Task: estimate the r2SCAN result for MgRhAsO₆ (P3̄1c, no. 163).
Answer: shear modulus 79.8 GPa, Young modulus 202 GPa, ν 0.27, crystal density 5.29 g/cm3, bulk modulus (K) 132 GPa and universal anisotropy factor AU 0.63

Task: estimate the r2SCAN result for Sr₂Cu(PO₄)₂ (C2/m, no. 12) (at 600 K).
Answer: phonon thermal conductivity in the a direction inside one 100 nm grain 1.4 W/mK, intragranular κ_lat along the b axis (grain size 100 nm) 1.8 W/mK and c-axis lattice thermal conductivity of a single 100 nm grain 1.2 W/mK

Task: estimate the r²SCAN with HSE06's shift result for glassy Hf₁₇.₃Ti₁₆O₆₆.₇ (remark: a learned potential made the glass).
Answer: calculated Tauc bandgap Eg 4.16 eV and real part of the refractive index at 633 nm 2.271

Q: What does PBEsol give for Ag₅Zn (P6̄m2, no. 187)?
A: The mean atomic volume is 16.2 Å³/atom.